Calculated properties

r2SCAN predicts that SnGeSi4 [P-3m1] has an incompressibility of 78 GPa.

r2SCAN predicts that RuV [Pmma] has an incompressibility of 262 GPa.